Simulation summary

Q: What does GGA-PBEsol give for strontium lead tungsten oxide (SrPbWO6) (P312, No. 149)?
A: The conventional cell volume is 135.6 Å³, the number of atoms in the cell is 9 and the volume per atom is 15.07 Å³.

Task: estimate the r2SCAN+rVV10 result for wurtzite mercury sulfide (P63mc, No. 186).
Answer: conventional cell volume (4 atoms) 102.5 Å³

Task: estimate the r²SCAN result for Pb4S2SeTe (Cm).
Answer: conventional cell volume 468.1 Å³ and number of formula units Z 2

Q: What does LDA give for hafnium germanate (P4/nbm, No. 125)?
A: The conventional cell volume is 118.9 Å³, the number of formula units Z is 2 and the volume per atom is 9.911 Å³.

Task: estimate the r²SCAN result for intermetallic Rh2Pd (I4/mmm, No. 139).
Answer: conventional cell volume 84.81 Å³ and number of atoms in the cell 6

Q: What does SevenNet-l3i5 (machine-learned potential) give for intermetallic Th3Pb2 (P4/mbm, No. 127)?
A: The conventional cell volume (Z = 2) is 321.3 Å³ and the volume per atom is 32.13 Å³.

Q: What does HSE give for Ca3UO4(CO3)2 (P21/c, No. 14)?
A: The conventional cell volume (32 atoms) is 394.2 Å³.

Q: What does PET-OMat-S+D3(BJ) (machine-learned potential) give for BaAgSbSe3 (P21/m)?
A: The conventional cell volume is 324.3 Å³ and the number of formula units Z is 2.